When As2Ga3InSb2 (R3m) is calculated with HSE06 hybrid DFT, the volume of the conventional unit cell (hexagonal axes) is 655.9 Å³ and the number of atoms in the cell is 24.
We ran r2SCAN meta-GGA on AgBaCa (Cmcm) and found that its cell volume V is 445.3 Å³ and its number of formula units Z is 4.